Simulation summary

SrSc2ZrO6 [P-3m1]
functional: DFT (PBEsol)
remark: doubtful: two programs disagree under PBEsol
Grüneisen parameter at room temperature: 1.461